Computed values

With SevenNet-l3i5 (machine-learned potential), we obtain for TaK2SbO6 (P4/mmm) a volume of the unit cell of 130.3 Å³ and a number of atoms in the cell of 10.
With DFT-LDA, we obtain for Cd3MgSeTe2S (Pm) a volume of the unit cell of 229.5 Å³ and a number of atoms in the cell of 8.
Calculations on IrPd (P-3m1) with DFT (PBEsol) yield a volume of the unit cell (Z = 4) of 114.9 Å³.
Calculations on cesium hexafluorobromate (R-3m) with AM05 yield a volume of the unit cell (hexagonal axes) of 465.8 Å³ and a number of formula units Z of 3.
With DFT (PBEsol), we obtain for Cu2BaAs2 (P4/nmm) a volume of the unit cell (Z = 2) of 191.4 Å³.
With r2SCAN-L, we obtain for PdPt4La (P6/mmm) a volume of the unit cell (Z = 2) of 227.7 Å³.
With r2SCAN meta-GGA, we obtain for Zn6Mg22Sr (Fm-3m) a volume of the unit cell of 2580 Å³, a number of atoms in the cell of 116 and a volume per atom of 22.24 Å³.
Calculations on TaAg3 (P-6m2) with HSE06 hybrid DFT yield a volume of the unit cell of 70.80 Å³, a number of atoms in the cell of 4 and a volume per atom of 17.70 Å³.
Calculations on orthorhombic chromium monoboride with PET-OMat-S (machine-learned potential) yield a volume of the unit cell (8 atoms) of 66.66 Å³.
Calculations on Ca10Ge16B6O51 (Pba2) with revPBE yield a volume of the unit cell (166 atoms) of 1999 Å³.
With SevenNet-l3i5 (machine-learned potential), we obtain for Al2Hf3Ba3As2 (P-4m2) a volume of the unit cell of 377.0 Å³, a number of formula units Z of 1 and a volume per atom of 37.70 Å³.
Calculations on InYLa6 (P4/mmm) with r2SCAN meta-GGA yield a volume of the unit cell (Z = 1) of 280.6 Å³.
Calculations on AlLa2Mg (P4/mmm) with PET-MAD-S 1.6 (machine-learned potential) (remark: doubtful: it relaxed to a cell whose proportions differ from the given one's by over 8%) yield a volume of the unit cell of 118.8 Å³ and a number of formula units Z of 1.
With r2SCAN+rVV10, we obtain for ScLiCs2Cl6 (R-3m) a volume of the unit cell (hexagonal axes, 60 atoms) of 1610 Å³.
Calculations on NbTaCN (R3m) with r2SCAN meta-GGA yield a volume of the unit cell (hexagonal axes, 12 atoms) of 133.0 Å³.
With DFT (PBE), we obtain for gallium(II) sulfide (Fm-3m) a volume of the unit cell of 146.3 Å³ and a number of atoms in the cell of 8.
Calculations on W2MoO9 (Cmmm) with PBE+U yield a volume of the unit cell (24 atoms) of 367.7 Å³.
Calculations on Mo2Ir (Fm-3m) with DFT-LDA yield a volume of the unit cell (Z = 4) of 209.6 Å³.
Calculations on AlSe2 (C2/m) with optPBE-vdW yield a volume of the unit cell of 281.7 Å³ and a number of formula units Z of 4.
Calculations on In4Sb3Bi (Amm2) with PET-MAD-S 1.6 (machine-learned potential) yield a volume of the unit cell of 572.2 Å³ and a number of atoms in the cell of 16.
With DFT (PBE), we obtain for ZrTiO4 (P2/c) a volume of the unit cell (12 atoms) of 157.5 Å³.
Calculations on Cs2CuNbSe4 (Fddd) with DFT (PBEsol) yield a volume of the unit cell (64 atoms) of 2081 Å³ and a volume per atom of 32.51 Å³.
With r2SCAN meta-GGA, we obtain for LuMg2SbO6 (R3) a volume of the unit cell (hexagonal axes, 30 atoms) of 344.0 Å³.
Calculations on RuLu2 (I4/mcm) with r2SCAN meta-GGA yield a volume of the unit cell (Z = 4) of 268.3 Å³.